Calculated properties

PBEsol gives a (110)-oriented intermetallic Sc$_2$RuZn$_2$ surface [I4/mmm, no. 139] (4.5 Å film) (remark: doubtful) a density of states within about 0.2 eV of the Fermi energy of 0.713 states/eV per atom. r²SCAN gives YScCTe [P-6m2] a density of states within about 0.2 eV of the Fermi energy of 0.155 states/eV per atom. r²SCAN+SOC predicts that intermetallic CaCd$_5$ [P6/mmm, no. 191] (on the lattice of CaAu5) has a density of states within about 0.2 eV of the Fermi energy of 0.319 states/eV per atom. LDA gives LiPt2 [Fd-3m] (remark: doubtful) a density of states within about 0.2 eV of the Fermi energy of 0.372 states/eV per atom. HSE06 predicts that the (001) surface of Mn2Pt6Ni [Fmmm] (5.8 Å film) (remark: not the ground state) has a density of states within about 0.2 eV of the Fermi energy of 0.451 states/eV per atom, a near-E$_F$ spin polarization of -3.43 % and a largest local magnetic moment (spin contribution) of 4.420 Bohr magnetons. HSE06 predicts that a (111)-oriented slab of intermetallic VPd$_3$ (about 11 Å thick) has a density of states within about 0.2 eV of the Fermi energy of 0.379 states/eV per atom, a near-E$_F$ spin polarization of 4.09 % and a largest local magnetic moment (spin contribution) of 2.121 Bohr magnetons. optB86b-vdW gives tantalum nickel silicide (TaNiSi$_2$) [Cmcm, no. 63] (on the lattice of ZrNiSi2) a density of states within about 0.2 eV of the Fermi energy of 0.476 states/eV per atom. PBEsol gives intermetallic CoRh [Amm2, no. 38] (on the lattice of FeCo) (remark: doubtful) a density of states within about 0.2 eV of the Fermi energy of 1.511 states/eV per atom and a largest local magnetic moment (spin contribution) of 0.730 Bohr magnetons. PBEsol predicts that calcium rhodium silicide (CaRhSi) [P4/nmm, no. 129] has a density of states within about 0.2 eV of the Fermi energy of 0.476 states/eV per atom. WC predicts that Cu2In [Cmcm] (at 2 GPa) has a density of states within about 0.2 eV of the Fermi energy of 0.273 states/eV per atom. r²SCAN+rVV10 predicts that a (100) slab of scandium niobium silicide (ScNbSi) [P4/nmm, no. 129] (7.7 Å film) has a density of states within about 0.2 eV of the Fermi energy of 1.071 states/eV per atom. rMS-RPBEl gives dizirconium silicide (Zr$_2$Si) [I4/mcm, no. 140] (+1.5% uniaxial strain along [001]) a density of states within about 0.2 eV of the Fermi energy of 0.571 states/eV per atom, a strain-induced change in total energy of 2.831 meV/atom and a σ (uniaxial, tension positive) of 2.916 GPa. r²SCAN+D3(BJ) predicts that intermetallic MgRh$_5$ [R32, no. 155] (at 3 GPa) has a density of states within about 0.2 eV of the Fermi energy of 1.325 states/eV per atom. PBEsol+SOC gives hexagonal Ni$_3$In (+1.5% biaxial strain in the (11-20) plane) a density of states within about 0.2 eV of the Fermi energy of 1.180 states/eV per atom, a largest local magnetic moment (spin contribution) of 0.182 Bohr magnetons and a max. abs. orbital moment on a single atom of 0.015 Bohr magnetons. r²SCAN+rVV10 predicts that lanthanum scandium nickel silicide (LaScNi$_2$Si$_2$) [P$\bar{3}$m1, no. 164] has a density of states within about 0.2 eV of the Fermi energy of 0.424 states/eV per atom. PBEsol gives a (100) slab of niobium nickel silicide (NbNiSi$_2$) [P4/nmm, no. 129] (3.5 Å film) (remark: doubtful) a density of states within about 0.2 eV of the Fermi energy of 0.614 states/eV per atom. LDA predicts that a (11$\bar{2}$0)-oriented intermetallic YNi$_2$Ga surface [P6$_3$/mmc, no. 194] (10.2 Å film) has a density of states within about 0.2 eV of the Fermi energy of 0.655 states/eV per atom. OFR2 gives intermetallic AuSn$_2$ [Fm$\bar{3}$m, no. 225] a density of states within about 0.2 eV of the Fermi energy of 0.530 states/eV per atom. SCAN gives In$_4$NPSb$_2$ [R3m, no. 160] a density of states within about 0.2 eV of the Fermi energy of 0.144 states/eV per atom. LAK predicts that Ti4CSb2P [P-3m1] has a density of states within about 0.2 eV of the Fermi energy of 0.635 states/eV per atom. HSE06 gives L12 HfPt3 [Pm-3m] a density of states within about 0.2 eV of the Fermi energy of 0.046 states/eV per atom. r²SCAN gives silver zinc lead telluride (Ag$_2$ZnPbTe$_4$) [I$\bar{4}$2m, no. 121] (at 2 GPa) a density of states within about 0.2 eV of the Fermi energy of 0.267 states/eV per atom. LDA gives strontium zirconium antimonide (SrZrSb) [I4/mmm, no. 139] (+3.6% biaxial strain in the (001) plane) a density of states within about 0.2 eV of the Fermi energy of 1.020 states/eV per atom and a mean in-plane normal stress in the tension-positive convention of 3.506 GPa. PBEsol predicts that a (10$\bar{1}$0)-oriented intermetallic Mg$_3$VRh$_4$ surface [R$\bar{3}$m, no. 166] (6.2 Å film) has a density of states within about 0.2 eV of the Fermi energy of 0.612 states/eV per atom.